Calculated properties

compound & symmetry & functional & remark & result \\
\hline
RbBaGdH₆ & P3̄ & DFT (r2SCAN) & the magnetic order is undecided & net magnetic moment 7.00 μB per formula unit \\
Ra₂MgH₂S₂ & Pnma & hybrid DFT (HSE06) & - & total spin moment 0.00 μB/formula unit \\
Rb₂MgCl₄ & I4/mmm & DFT (r2SCAN) & - & total magnetic moment 0.00 μB per formula unit \\
alpha-Mg₃As₂ & - & r2SCANh & - & magnetic moment per formula unit 0.00 μB \\
AgMnF₄ & P4̄3m & DFT-PBEsol & - & net magnetic moment 0.00 μB/formula unit \\
KCrSeTe & R3m & HISS & another spin order may be lower & magnetic moment per formula unit 3.0 μB \\
In2GaO4 & Fd-3m & DFT (r2SCAN) & - & total spin moment per formula unit 0.00 μB \\
MgPt₂Ni & C2/m & rev-vdW-DF2 & another spin order may be lower & magnetic moment 0.56 μB per formula unit \\
Ta2CAs2 & R-3m & vdW-DF3-opt2 & - & magnetic moment 0.00 μB per formula unit \\
YGe₃N₅ & P2₁3 & DFT (r2SCAN) & - & net magnetic moment 0.00 μB/formula unit \\
Zn2TiGe2O8 & Cmc21 & DFT (r2SCAN) & - & magnetic moment 0.00 μB per formula unit \\
FeCoO₂ & P4/mmm & DFT-PBE & not the ground state & magnetic moment 6.99 μB/formula unit \\